DFT results

r2SCAN meta-GGA predicts that AlSn<sub>2</sub>Zr<sub>5</sub> (I4/mcm, tetragonal) has a density of states at the Fermi level of 0.83 per eV per atom.
r²SCAN+rVV10 gives a SnWO<sub>4</sub>(010) [Pnna]/Si(110) [Fd-3m] junction an ideal work of separation (W<sub>sep</sub>) of 0.841 J/m², a smallest cross-interface atomic separation of 2.66 angstrom and an interface dipole of -0.311 eV.
r2SCAN meta-GGA predicts that Hf2Zr3Cu3 (Immm) has a mean Bader basin volume V<sub>Bader</sub> of Hf of 20.8 Å³, a mean Bader basin volume V<sub>Bader</sub> of Zr of 16.6 Å³ and a mean Bader basin volume V<sub>Bader</sub> of Cu of 19.2 Å³.
r²SCAN+U+rVV10 predicts that Cu3FeGaRh3O9 (P3m1) has a formation enthalpy of -1.16 eV per atom.
HSE06 hybrid DFT predicts that a Zn<sub>Pt</sub> center in La<sub>2</sub>Pd<sub>5</sub>Pt (Pbam, orthorhombic) (1 out of 4) has a substitution energy E<sub>sub</sub> of 0.59 eV.
r²SCAN+U gives Ca(VO)2(PO4)2 (Fdd2) (at 300 K) a cubic force at classical thermal amplitudes (% of harmonic) of 13, a 4ph percentage of the scattering rate of heat-carrying modes of 17 and a tunnelling contribution as a percentage of thermal conductivity of 18.
r²SCAN with HSE06 band edges predicts that a N<sub>O</sub> center in Li<sub>4</sub>O<sub>5</sub>Se (C2/c, monoclinic) (4e (0, 0.37, 0.25), under optimal growth conditions for forming this defect) has an energy of formation for net charge 0 with the electron chemical potential at the VBM of 4.28 eV and an energy of formation for net charge -1 with the electron chemical potential at the VBM of 7.02 eV.
DFT-LDA gives AgBPt (P-6m2, hexagonal) (m/n superlattice, m = 2, n = 2) a N(E) within ~0.4 eV of E<sub>F</sub> of 0.300 states/eV per atom.